First-principles data

We ran r2SCAN+rVV10 with HSE06 band edges on a Co-on-Ge substitution in As3Cd2Ge2P (C2) (in the growth that favours it most) and found that its ΔE_f(q = +1) with the Fermi energy at the VBM is 2.18 eV, its ΔE_f(q = -1) with the Fermi energy at the VBM is 2.89 eV, its ΔE_f(q = -2) with the Fermi energy at the VBM is 3.49 eV and its ΔE_f(q = -3) with the Fermi energy at the VBM is 5.21 eV. When C on O's site in alpha-Bi2O3 (P21/c) (site 4e at 0.28 0.2 0.21, in the growth that favours it most) is calculated with r2SCAN with HSE06 band edges (remark: further charges may be stable), the ΔE_f(q = -2) with the Fermi energy at the VBM is 8.91 eV. When a F-on-S substitution in sodium lutetium sulfide (R-3m) (in the growth that favours it most) is calculated with r2SCAN with HSE06 band edges (remark: further charges may be stable), the ΔE_f(q = +1) with the Fermi energy at the VBM is -2.15 eV and the ΔE_f(q = 0) with the Fermi energy at the VBM is 1.08 eV. We ran r2SCAN with HSE06 band edges on a F-on-O substitution in Lu2O6W (P2/c) (site 4g at 0.01 0.14 0.89, in the growth that favours it most) (remark: further charges may be stable) and found that its ΔE_f(q = +1) with the Fermi energy at the VBM is -2.90 eV and its ΔE_f(q = 0) with the Fermi energy at the VBM is 0.66 eV. When Se vacancy in Cd3ZnSe4 (P-43m) (in the growth that favours it most) is calculated with r2SCAN+rVV10 with HSE06 band edges, the ΔE_f(q = +2) with the Fermi energy at the VBM is -0.33 eV, the ΔE_f(q = +1) with the Fermi energy at the VBM is 1.05 eV, the ΔE_f(q = 0) with the Fermi energy at the VBM is 1.33 eV, the ΔE_f(q = -1) with the Fermi energy at the VBM is 3.66 eV and the ΔE_f(q = -2) with the Fermi energy at the VBM is 5.72 eV. We ran r2SCAN with HSE06 band edges on interstitial O in Li2W2O7 (P-1) (in the growth that favours it most) and found that its ΔE_f(q = +2) with the Fermi energy at the VBM is -0.63 eV, its ΔE_f(q = +1) with the Fermi energy at the VBM is 0.57 eV, its ΔE_f(q = 0) with the Fermi energy at the VBM is 2.19 eV, its ΔE_f(q = -1) with the Fermi energy at the VBM is 5.43 eV and its ΔE_f(q = -2) with the Fermi energy at the VBM is 8.19 eV. When a La-on-Hg substitution in β-mercury sulfide (in the growth that favours it most) is calculated with r2SCAN+rVV10 with HSE06 band edges, the ΔE_f(q = +1) with the Fermi energy at the VBM is 0.49 eV and the ΔE_f(q = 0) with the Fermi energy at the VBM is 0.88 eV. We ran r2SCAN+rVV10 with HSE06 band edges on a vacancy on the Cd sublattice in Cd2MgTe4Zn (I-4) (site 2c at 0 0.5 0.25, in the growth that favours it most) (remark: further charges may be stable) and found that its ΔE_f(q = +2) with the Fermi energy at the VBM is 1.72 eV, its ΔE_f(q = 0) with the Fermi energy at the VBM is 2.17 eV, its ΔE_f(q = -1) with the Fermi energy at the VBM is 2.38 eV and its ΔE_f(q = -2) with the Fermi energy at the VBM is 3.30 eV. When a Co-on-Ti substitution in O8Sr6Ti (Fm-3m) (in the growth that favours it most) is calculated with r2SCAN with HSE06 band edges (remark: further charges may be stable), the ΔE_f(q = 0) with the Fermi energy at the VBM is 0.92 eV, the ΔE_f(q = -1) with the Fermi energy at the VBM is 2.88 eV and the ΔE_f(q = -2) with the Fermi energy at the VBM is 5.73 eV. We ran r2SCAN+rVV10 with HSE06 band edges on interstitial Li in K8At5Br3 (R-3m) (in the growth that favours it most) and found that its ΔE_f(q = +1) with the Fermi energy at the VBM is -2.79 eV and its ΔE_f(q = 0) with the Fermi energy at the VBM is 1.06 eV. When a F-on-O substitution in clinopyroxene magnesium metagermanate (site 8f at 0.12 0.26 0.12, in the growth that favours it most) is calculated with r2SCAN with HSE06 band edges, the ΔE_f(q = +1) with the Fermi energy at the VBM is -1.85 eV, the ΔE_f(q = 0) with the Fermi energy at the VBM is 1.87 eV and the ΔE_f(q = -1) with the Fermi energy at the VBM is 5.64 eV. We ran r2SCAN+rVV10 with HSE06 band edges on a vacancy on the Sn sublattice in As4Cd2SiSn (I-4) (in the growth that favours it most) (remark: further charges may be stable) and found that its ΔE_f(q = -4) with the Fermi energy at the VBM is 6.13 eV. We ran r2SCAN+rVV10 with HSE06 band edges on a S-on-N substitution in Zn(NH3)CO3 (Pna21) (in equilibrium with the phases into which the crystal would decompose) and found that its ΔE_f(q = -1) with the Fermi energy at the VBM is 6.00 eV. We ran r2SCAN+rVV10 with HSE06 band edges on Se vacancy in Ga4SnSb2Se (I-42m) (in the growth that favours it most) and found that its ΔE_f(q = +2) with the Fermi energy at the VBM is 2.18 eV, its ΔE_f(q = +1) with the Fermi energy at the VBM is 2.40 eV, its ΔE_f(q = 0) with the Fermi energy at the VBM is 1.93 eV, its ΔE_f(q = -1) with the Fermi energy at the VBM is 2.56 eV and its ΔE_f(q = -2) with the Fermi energy at the VBM is 2.74 eV. We ran r2SCAN with HSE06 band edges on a Si-on-Al substitution in AlAsSZn (R3m) (in the growth that favours it most) and found that its ΔE_f(q = +1) with the Fermi energy at the VBM is -0.70 eV, its ΔE_f(q = 0) with the Fermi energy at the VBM is 1.54 eV and its ΔE_f(q = -1) with the Fermi energy at the VBM is 3.96 eV. We ran r2SCAN with HSE06 band edges on a N-on-O substitution in CCuLiO3 (P21/c) (site 4e at 0.14 -0.0 0.32, in the growth that favours it most) (remark: further charges may be stable) and found that its ΔE_f(q = 0) with the Fermi energy at the VBM is 2.11 eV and its ΔE_f(q = -1) with the Fermi energy at the VBM is 3.56 eV. When a Li-on-Ca substitution in Ca5O6Zn (C2/m) (site 4g at 0 0.34 0, in the growth that favours it most) is calculated with r2SCAN with HSE06 band edges, the ΔE_f(q = +1) with the Fermi energy at the VBM is 1.08 eV, the ΔE_f(q = 0) with the Fermi energy at the VBM is 1.19 eV and the ΔE_f(q = -1) with the Fermi energy at the VBM is 2.15 eV. When Li on Ca's site in CaTi2O5 (Pbam) (in the growth that favours it most) is calculated with r2SCAN with HSE06 band edges (remark: further charges may be stable), the ΔE_f(q = +1) with the Fermi energy at the VBM is 1.73 eV, the ΔE_f(q = 0) with the Fermi energy at the VBM is 2.19 eV and the ΔE_f(q = -1) with the Fermi energy at the VBM is 3.28 eV. When H at an interstitial site in strontium thiocyanate (C2/c) (in the growth that favours it most) is calculated with r2SCAN with HSE06 band edges, the ΔE_f(q = +1) with the Fermi energy at the VBM is -0.26 eV, the ΔE_f(q = 0) with the Fermi energy at the VBM is 2.04 eV and the ΔE_f(q = -1) with the Fermi energy at the VBM is 4.62 eV. We ran r2SCAN with HSE06 band edges on an O interstitial in Bi2O7Si2 (C2/m) (in the growth that favours it most) and found that its ΔE_f(q = +2) with the Fermi energy at the VBM is 2.88 eV, its ΔE_f(q = +1) with the Fermi energy at the VBM is 1.91 eV, its ΔE_f(q = 0) with the Fermi energy at the VBM is 2.27 eV, its ΔE_f(q = -1) with the Fermi energy at the VBM is 3.53 eV and its ΔE_f(q = -2) with the Fermi energy at the VBM is 4.80 eV. When Nb on W's site in WMoTe2Se2 (P-6m2) (in the growth that favours it most) is calculated with r2SCAN+rVV10 with HSE06 band edges, the ΔE_f(q = 0) with the Fermi energy at the VBM is -0.09 eV and the ΔE_f(q = -1) with the Fermi energy at the VBM is -0.01 eV. When a P-on-As substitution in As2Be (C2/c) (site 8f at 0.17 0.06 0.93, in the growth that favours it most) is calculated with r2SCAN with HSE06 band edges, the ΔE_f(q = 0) with the Fermi energy at the VBM is 0.04 eV. We ran r2SCAN with HSE06 band edges on an In-on-Si substitution in sinoite (disilicon dinitride oxide) (in the growth that favours it most) (remark: further charges may be stable) and found that its ΔE_f(q = 0) with the Fermi energy at the VBM is 4.62 eV and its ΔE_f(q = -1) with the Fermi energy at the VBM is 6.07 eV. We ran r2SCAN with HSE06 band edges on Cu vacancy in Cu2ZnSiTeS3 (Cm) (in the growth that favours it most) and found that its ΔE_f(q = 0) with the Fermi energy at the VBM is 0.71 eV and its ΔE_f(q = -1) with the Fermi energy at the VBM is 0.82 eV.